First-principles data

Sb2Te2S (space group R-3m, rhombohedral) (at 300 kelvin) was studied in r2SCAN+rVV10, where its median speed of heat-carrying phonons along the highest-κ direction equals 1.4 km s⁻¹ and its median phonon scattering time for heat-carrying modes in the direction of best heat conduction equals 9.1 ps.
RbNbOBr4 (space group C2, monoclinic) (at 300 kelvin) was studied in r2SCAN+rVV10, where its κ-weighted median phonon group velocity for transport along the least conductive direction equals 1.0 km s⁻¹ and its median phonon lifetime (heat-carrying modes, minimum-κ direction) equals 8.3 ps.